Compound  Space group  Functional  Unit cell volume [Å³]  Number of atoms in the cell  Volume per atom [Å³]
tetragonal Rb5AuO2Se  P4/mmm  SCAN+rVV10  285.2  9  31.69